Calculated properties

In$_{0.8125}$Ga$_{0.1875}$As/In$_{0.9375}$Ga$_{0.0625}$As$_{0.3125}$P$_{0.6875}$ heterostructure (substrate: InP(001)) | HSE06 + SOC | CBM of In$_{0.9375}$Ga$_{0.0625}$As$_{0.3125}$P$_{0.6875}$ relative to In$_{0.8125}$Ga$_{0.1875}$As 0.280 eV | VBM of In$_{0.8125}$Ga$_{0.1875}$As relative to In$_{0.9375}$Ga$_{0.0625}$As$_{0.3125}$P$_{0.6875}$ 0.336 eV | theoretical energy gap of In$_{0.8125}$Ga$_{0.1875}$As 0.421 eV | theoretical energy gap of In$_{0.9375}$Ga$_{0.0625}$As$_{0.3125}$P$_{0.6875}$ 1.038 eV
In$_{0.875}$Ga$_{0.125}$P/InP heterostructure (substrate: In$_{0.875}$Ga$_{0.125}$P(001)) | HSE06 + SOC | CBM of InP relative to In$_{0.875}$Ga$_{0.125}$P -0.0132 eV | VBM of In$_{0.875}$Ga$_{0.125}$P relative to InP -0.0327 eV | theoretical energy gap of In$_{0.875}$Ga$_{0.125}$P 1.45 eV | theoretical energy gap of InP 1.40 eV
KNbO$_3$/KSbO$_3$ heterostructure (substrate: SrTiO$_3$(001)) | a dielectric-dependent hybrid + SOC (remark: this method failed a lab check: barrier for electrons) | CBM of KSbO$_3$ relative to KNbO$_3$ -1.92 eV
Si$_{0.96875}$Sn$_{0.03125}$/Ge heterostructure (substrate: Ge(110)) | HSE06 + SOC | CBM of Ge relative to Si$_{0.96875}$Sn$_{0.03125}$ 0.419 eV | VBM of Si$_{0.96875}$Sn$_{0.03125}$ relative to Ge -0.503 eV | theoretical energy gap of Si$_{0.96875}$Sn$_{0.03125}$ 0.800 eV | theoretical energy gap of Ge 0.716 eV
AlAs/GaAs$_{0.8125}$Sb$_{0.1875}$ heterostructure (substrate: GaAs$_{0.8125}$Sb$_{0.1875}$(001)) | HSE06 + SOC | CBM of GaAs$_{0.8125}$Sb$_{0.1875}$ relative to AlAs -0.184 eV | VBM of AlAs relative to GaAs$_{0.8125}$Sb$_{0.1875}$ -0.766 eV | theoretical energy gap of AlAs 1.885 eV | theoretical energy gap of GaAs$_{0.8125}$Sb$_{0.1875}$ 0.935 eV
Ge0.875Sn0.125/Si0.21875Ge0.6875Sn0.09375 on Ge0.9Sn0.1(001) | HSE06 + SOC | CBM of Si$_{0.21875}$Ge$_{0.6875}$Sn$_{0.09375}$ relative to Ge$_{0.875}$Sn$_{0.125}$ 0.227 eV | VBM of Ge$_{0.875}$Sn$_{0.125}$ relative to Si$_{0.21875}$Ge$_{0.6875}$Sn$_{0.09375}$ 0.147 eV | theoretical energy gap of Ge$_{0.875}$Sn$_{0.125}$ 0.280 eV | theoretical energy gap of Si$_{0.21875}$Ge$_{0.6875}$Sn$_{0.09375}$ 0.655 eV
MgS$_{0.8125}$Te$_{0.1875}$/ZnSe$_{0.625}$Te$_{0.375}$ heterostructure (substrate: MgS$_{0.1875}$Se$_{0.8125}$(001)) | HSE06 + SOC | CBM of ZnSe$_{0.625}$Te$_{0.375}$ relative to MgS$_{0.8125}$Te$_{0.1875}$ -0.427 eV | VBM of MgS$_{0.8125}$Te$_{0.1875}$ relative to ZnSe$_{0.625}$Te$_{0.375}$ -1.007 eV | theoretical energy gap of MgS$_{0.8125}$Te$_{0.1875}$ 3.277 eV | theoretical energy gap of ZnSe$_{0.625}$Te$_{0.375}$ 1.843 eV
In$_{0.125}$Ga$_{0.875}$P/GaAs$_{0.1875}$P$_{0.8125}$ heterostructure (substrate: AlAs$_{0.0625}$P$_{0.9375}$(001)) | HSE06 + SOC | CBM of GaAs$_{0.1875}$P$_{0.8125}$ relative to In$_{0.125}$Ga$_{0.875}$P 0.014 eV | VBM of In$_{0.125}$Ga$_{0.875}$P relative to GaAs$_{0.1875}$P$_{0.8125}$ -0.084 eV | theoretical energy gap of In$_{0.125}$Ga$_{0.875}$P 2.190 eV | theoretical energy gap of GaAs$_{0.1875}$P$_{0.8125}$ 2.120 eV
GaN/In0.125Al0.1875Ga0.6875N on GaN(10−10) | HSE06 + SOC | CBM of In$_{0.125}$Al$_{0.1875}$Ga$_{0.6875}$N relative to GaN -0.127 eV | theoretical energy gap of GaN 3.222 eV | theoretical energy gap of In$_{0.125}$Al$_{0.1875}$Ga$_{0.6875}$N 3.024 eV
AlSb/Al0.5Ga0.5Sb on AlSb(001) | HSE06 + SOC | CBM of Al$_{0.5}$Ga$_{0.5}$Sb relative to AlSb -0.129 eV | VBM of AlSb relative to Al$_{0.5}$Ga$_{0.5}$Sb -0.257 eV | theoretical energy gap of AlSb 1.543 eV | theoretical energy gap of Al$_{0.5}$Ga$_{0.5}$Sb 1.158 eV
AlAs$_{0.5}$Sb$_{0.5}$/Al$_{0.25}$Ga$_{0.75}$As$_{0.25}$Sb$_{0.75}$ heterostructure (substrate: InP(001)) | HSE06 + SOC | CBM of Al$_{0.25}$Ga$_{0.75}$As$_{0.25}$Sb$_{0.75}$ relative to AlAs$_{0.5}$Sb$_{0.5}$ 0.036 eV | VBM of AlAs$_{0.5}$Sb$_{0.5}$ relative to Al$_{0.25}$Ga$_{0.75}$As$_{0.25}$Sb$_{0.75}$ -0.604 eV | theoretical energy gap of AlAs$_{0.5}$Sb$_{0.5}$ 1.566 eV | theoretical energy gap of Al$_{0.25}$Ga$_{0.75}$As$_{0.25}$Sb$_{0.75}$ 0.999 eV
InAs$_{0.4375}$P$_{0.5625}$/In$_{0.25}$Al$_{0.75}$As heterostructure (substrate: InP(110)) | HSE06 + SOC | CBM of In$_{0.25}$Al$_{0.75}$As relative to InAs$_{0.4375}$P$_{0.5625}$ 0.625 eV | VBM of InAs$_{0.4375}$P$_{0.5625}$ relative to In$_{0.25}$Al$_{0.75}$As 0.168 eV | theoretical energy gap of InAs$_{0.4375}$P$_{0.5625}$ 0.919 eV | theoretical energy gap of In$_{0.25}$Al$_{0.75}$As 1.713 eV
Cd$_{0.6875}$Mg$_{0.3125}$Te/In$_{0.9375}$Ga$_{0.0625}$Sb heterostructure (substrate: Cd$_{0.6875}$Mg$_{0.3125}$Te(110)) | HSE06 + SOC (remark: this method failed a lab check: barrier for electrons) | CBM of In$_{0.9375}$Ga$_{0.0625}$Sb relative to Cd$_{0.6875}$Mg$_{0.3125}$Te -0.741 eV
Al0.0625Ga0.9375P/GaP0.875Sb0.125 on In0.0625Al0.9375P(110) | HSE06 + SOC | CBM of GaP$_{0.875}$Sb$_{0.125}$ relative to Al$_{0.0625}$Ga$_{0.9375}$P -0.013 eV | VBM of Al$_{0.0625}$Ga$_{0.9375}$P relative to GaP$_{0.875}$Sb$_{0.125}$ -0.412 eV | theoretical energy gap of Al$_{0.0625}$Ga$_{0.9375}$P 2.180 eV | theoretical energy gap of GaP$_{0.875}$Sb$_{0.125}$ 1.755 eV
Al0.625Ga0.375N/Al0.0625Ga0.9375N on Al0.0625Ga0.9375N(0001) | HSE06 + SOC | CBM of Al$_{0.0625}$Ga$_{0.9375}$N relative to Al$_{0.625}$Ga$_{0.375}$N -0.657 eV | theoretical energy gap of Al$_{0.625}$Ga$_{0.375}$N 4.340 eV | theoretical energy gap of Al$_{0.0625}$Ga$_{0.9375}$N 3.355 eV
SrHfO$_3$/KTaO$_3$ heterostructure (substrate: KTaO$_3$(001)) | a dielectric-dependent hybrid + SOC (remark: this method failed a lab check: barrier for electrons) | CBM of KTaO$_3$ relative to SrHfO$_3$ -2.37 eV